Simulation summary

Sc2Ir5GeB2 in P4/mbm | r²SCAN | intraband plasma frequency: 3.25 eV | root-mean-square Fermi velocity: 4.68 ×10⁵ m/s | product of resistivity and mean free path: 23.6 ×10⁻¹⁶ Ω m² | ω_p,min: 1.98 eV | maximum plasma frequency: 4.89 eV | ρ_0λ along the best axis: 10.4 ×10⁻¹⁶ Ω m²
Sc4Pt2Sn in P63/mmc | r²SCAN | intraband plasma frequency: 2.14 eV | root-mean-square Fermi velocity: 3.03 ×10⁵ m/s | product of resistivity and mean free path: 35.7 ×10⁻¹⁶ Ω m² | ω_p,min: 1.98 eV | maximum plasma frequency: 2.41 eV | ρ_0λ along the best axis: 29.6 ×10⁻¹⁶ Ω m²
La2ZnGa in Fm-3m | r²SCAN | intraband plasma frequency: 3.31 eV | root-mean-square Fermi velocity: 3.44 ×10⁵ m/s | product of resistivity and mean free path: 20.0 ×10⁻¹⁶ Ω m²
TlNiAtO6 in P312 | r2SCAN+U | intraband plasma frequency: 1.23 eV | root-mean-square Fermi velocity: 2.33 ×10⁵ m/s | product of resistivity and mean free path: 111 ×10⁻¹⁶ Ω m² | ω_p,min: 1.20 eV | maximum plasma frequency: 1.27 eV | ρ_0λ along the best axis: 106 ×10⁻¹⁶ Ω m²
Sc2FeGa3 in P-1 | r²SCAN | intraband plasma frequency: 1.75 eV | root-mean-square Fermi velocity: 1.92 ×10⁵ m/s | product of resistivity and mean free path: 34.1 ×10⁻¹⁶ Ω m² | ω_p,min: 1.43 eV | maximum plasma frequency: 2.13 eV | ρ_0λ along the best axis: 25.8 ×10⁻¹⁶ Ω m²
Co2ZnIn5 in P42/m | r²SCAN | intraband plasma frequency: 1.88 eV | root-mean-square Fermi velocity: 5.54 ×10⁵ m/s | product of resistivity and mean free path: 81.6 ×10⁻¹⁶ Ω m² | ω_p,min: 1.85 eV | maximum plasma frequency: 1.90 eV | ρ_0λ along the best axis: 78.8 ×10⁻¹⁶ Ω m²
Ni2CoSe4 in C2/m | r²SCAN | intraband plasma frequency: 2.44 eV | root-mean-square Fermi velocity: 3.21 ×10⁵ m/s | product of resistivity and mean free path: 28.5 ×10⁻¹⁶ Ω m² | ω_p,min: 1.81 eV | maximum plasma frequency: 2.97 eV | ρ_0λ along the best axis: 20.0 ×10⁻¹⁶ Ω m²
LaMg15 in P-6m2 | r²SCAN | intraband plasma frequency: 3.60 eV | root-mean-square Fermi velocity: 5.02 ×10⁵ m/s | product of resistivity and mean free path: 22.1 ×10⁻¹⁶ Ω m² | ω_p,min: 2.38 eV | maximum plasma frequency: 4.07 eV | ρ_0λ along the best axis: 18.2 ×10⁻¹⁶ Ω m²
Ti4Sn2C in I4/mmm | r²SCAN | intraband plasma frequency: 1.96 eV | root-mean-square Fermi velocity: 2.51 ×10⁵ m/s | product of resistivity and mean free path: 34.4 ×10⁻¹⁶ Ω m² | ω_p,min: 1.39 eV | maximum plasma frequency: 2.19 eV | ρ_0λ along the best axis: 28.2 ×10⁻¹⁶ Ω m²
Cu3AsS4 in I-42m | r²SCAN | intraband plasma frequency: 0.31 eV | root-mean-square Fermi velocity: 1.75 ×10⁵ m/s | product of resistivity and mean free path: 935 ×10⁻¹⁶ Ω m² | ω_p,min: 0.31 eV | maximum plasma frequency: 0.32 eV | ρ_0λ along the best axis: 924 ×10⁻¹⁶ Ω m²
LaZnIn4 in P21/m | r²SCAN | intraband plasma frequency: 4.79 eV | root-mean-square Fermi velocity: 7.19 ×10⁵ m/s | product of resistivity and mean free path: 16.5 ×10⁻¹⁶ Ω m² | ω_p,min: 4.64 eV | maximum plasma frequency: 5.00 eV | ρ_0λ along the best axis: 15.0 ×10⁻¹⁶ Ω m²
Sc2Co3Pt in R-3m | r²SCAN | intraband plasma frequency: 3.23 eV | root-mean-square Fermi velocity: 3.60 ×10⁵ m/s | product of resistivity and mean free path: 19.5 ×10⁻¹⁶ Ω m² | ω_p,min: 2.92 eV | maximum plasma frequency: 3.38 eV | ρ_0λ along the best axis: 18.4 ×10⁻¹⁶ Ω m²
VW in Imma | r²SCAN | intraband plasma frequency: 6.53 eV | root-mean-square Fermi velocity: 5.25 ×10⁵ m/s | product of resistivity and mean free path: 6.84 ×10⁻¹⁶ Ω m² | ω_p,min: 5.77 eV | maximum plasma frequency: 7.06 eV | ρ_0λ along the best axis: 5.85 ×10⁻¹⁶ Ω m²
ordered ZrSiTe0.5S0.5 in P4mm | r²SCAN | intraband plasma frequency: 2.38 eV | root-mean-square Fermi velocity: 6.15 ×10⁵ m/s | product of resistivity and mean free path: 55.9 ×10⁻¹⁶ Ω m² | ω_p,min: 0.54 eV | maximum plasma frequency: 2.90 eV | ρ_0λ along the best axis: 38.1 ×10⁻¹⁶ Ω m²
LuNi4As2 in P42/mnm | r²SCAN | intraband plasma frequency: 2.95 eV | root-mean-square Fermi velocity: 2.75 ×10⁵ m/s | product of resistivity and mean free path: 17.4 ×10⁻¹⁶ Ω m² | ω_p,min: 2.47 eV | maximum plasma frequency: 3.72 eV | ρ_0λ along the best axis: 11.2 ×10⁻¹⁶ Ω m²
Ni2Cu2Zn7 in Imm2 | r²SCAN | intraband plasma frequency: 6.22 eV | root-mean-square Fermi velocity: 8.00 ×10⁵ m/s | product of resistivity and mean free path: 10.6 ×10⁻¹⁶ Ω m² | ω_p,min: 5.26 eV | maximum plasma frequency: 6.77 eV | ρ_0λ along the best axis: 9.14 ×10⁻¹⁶ Ω m²
antiperovskite Mn3PtN in Pm-3m | r²SCAN | intraband plasma frequency: 2.40 eV | root-mean-square Fermi velocity: 2.80 ×10⁵ m/s | product of resistivity and mean free path: 27.7 ×10⁻¹⁶ Ω m²
LiMnTeO6 in P312 | r²SCAN | intraband plasma frequency: 1.40 eV | root-mean-square Fermi velocity: 1.37 ×10⁵ m/s | product of resistivity and mean free path: 36.8 ×10⁻¹⁶ Ω m² | ω_p,min: 1.11 eV | maximum plasma frequency: 1.85 eV | ρ_0λ along the best axis: 23.5 ×10⁻¹⁶ Ω m²
La2CrRh3As4 in P-4m2 | r²SCAN | intraband plasma frequency: 3.19 eV | root-mean-square Fermi velocity: 4.20 ×10⁵ m/s | product of resistivity and mean free path: 22.4 ×10⁻¹⁶ Ω m² | ω_p,min: 1.78 eV | maximum plasma frequency: 3.70 eV | ρ_0λ along the best axis: 17.2 ×10⁻¹⁶ Ω m²
Ba2Ca in Pnma | r²SCAN | intraband plasma frequency: 1.16 eV | root-mean-square Fermi velocity: 1.72 ×10⁵ m/s | product of resistivity and mean free path: 68.7 ×10⁻¹⁶ Ω m² | ω_p,min: 1.03 eV | maximum plasma frequency: 1.34 eV | ρ_0λ along the best axis: 52.0 ×10⁻¹⁶ Ω m²
Lu5Pt3 in P63/mcm | r²SCAN | intraband plasma frequency: 2.84 eV | root-mean-square Fermi velocity: 2.91 ×10⁵ m/s | product of resistivity and mean free path: 18.9 ×10⁻¹⁶ Ω m² | ω_p,min: 2.48 eV | maximum plasma frequency: 3.44 eV | ρ_0λ along the best axis: 13.1 ×10⁻¹⁶ Ω m²
Sr2ZnAs in Amm2 | r2SCAN+rVV10 | intraband plasma frequency: 2.34 eV | root-mean-square Fermi velocity: 4.36 ×10⁵ m/s | product of resistivity and mean free path: 41.2 ×10⁻¹⁶ Ω m² | ω_p,min: 0.96 eV | maximum plasma frequency: 3.81 eV | ρ_0λ along the best axis: 16.6 ×10⁻¹⁶ Ω m²
MgRuIn in Cmcm | r²SCAN | intraband plasma frequency: 3.47 eV | root-mean-square Fermi velocity: 4.34 ×10⁵ m/s | product of resistivity and mean free path: 19.1 ×10⁻¹⁶ Ω m² | ω_p,min: 3.04 eV | maximum plasma frequency: 3.69 eV | ρ_0λ along the best axis: 16.9 ×10⁻¹⁶ Ω m²
Ti6V2Mo in P-1 | r²SCAN | intraband plasma frequency: 2.25 eV | root-mean-square Fermi velocity: 1.71 ×10⁵ m/s | product of resistivity and mean free path: 18.2 ×10⁻¹⁶ Ω m² | ω_p,min: 1.78 eV | maximum plasma frequency: 2.76 eV | ρ_0λ along the best axis: 12.9 ×10⁻¹⁶ Ω m²
La5Zn4Ge in P4/mmm | r²SCAN | intraband plasma frequency: 2.75 eV | root-mean-square Fermi velocity: 2.86 ×10⁵ m/s | product of resistivity and mean free path: 22.3 ×10⁻¹⁶ Ω m² | ω_p,min: 1.95 eV | maximum plasma frequency: 3.07 eV | ρ_0λ along the best axis: 18.6 ×10⁻¹⁶ Ω m²
Y6AuTe3Se2 in C2/m | r2SCAN+rVV10 | intraband plasma frequency: 2.36 eV | root-mean-square Fermi velocity: 4.40 ×10⁵ m/s | product of resistivity and mean free path: 39.7 ×10⁻¹⁶ Ω m² | ω_p,min: 2.29 eV | maximum plasma frequency: 2.43 eV | ρ_0λ along the best axis: 37.2 ×10⁻¹⁶ Ω m²
LaY2In in Immm | r²SCAN | intraband plasma frequency: 3.02 eV | root-mean-square Fermi velocity: 3.15 ×10⁵ m/s | product of resistivity and mean free path: 17.7 ×10⁻¹⁶ Ω m² | ω_p,min: 2.59 eV | maximum plasma frequency: 3.48 eV | ρ_0λ along the best axis: 14.1 ×10⁻¹⁶ Ω m²
Sc3Pd2Zn7 in R-3m | r²SCAN | intraband plasma frequency: 4.20 eV | root-mean-square Fermi velocity: 4.14 ×10⁵ m/s | product of resistivity and mean free path: 12.8 ×10⁻¹⁶ Ω m² | ω_p,min: 4.12 eV | maximum plasma frequency: 4.35 eV | ρ_0λ along the best axis: 12.7 ×10⁻¹⁶ Ω m²
La3Y2Ir2 in C2/m | r²SCAN | intraband plasma frequency: 2.81 eV | root-mean-square Fermi velocity: 3.22 ×10⁵ m/s | product of resistivity and mean free path: 21.6 ×10⁻¹⁶ Ω m² | ω_p,min: 2.35 eV | maximum plasma frequency: 3.24 eV | ρ_0λ along the best axis: 16.2 ×10⁻¹⁶ Ω m²
Sr3CaCu in P21/m | r²SCAN | intraband plasma frequency: 2.08 eV | root-mean-square Fermi velocity: 3.18 ×10⁵ m/s | product of resistivity and mean free path: 39.8 ×10⁻¹⁶ Ω m² | ω_p,min: 1.92 eV | maximum plasma frequency: 2.30 eV | ρ_0λ along the best axis: 35.1 ×10⁻¹⁶ Ω m²
LaAgAu in P-6m2 | r²SCAN | intraband plasma frequency: 4.80 eV | root-mean-square Fermi velocity: 5.51 ×10⁵ m/s | product of resistivity and mean free path: 12.8 ×10⁻¹⁶ Ω m² | ω_p,min: 4.01 eV | maximum plasma frequency: 5.15 eV | ρ_0λ along the best axis: 11.2 ×10⁻¹⁶ Ω m²
Au2InAl2 in P63/mmc | r²SCAN | intraband plasma frequency: 6.44 eV | root-mean-square Fermi velocity: 9.11 ×10⁵ m/s | product of resistivity and mean free path: 11.7 ×10⁻¹⁶ Ω m² | ω_p,min: 5.50 eV | maximum plasma frequency: 6.86 eV | ρ_0λ along the best axis: 10.7 ×10⁻¹⁶ Ω m²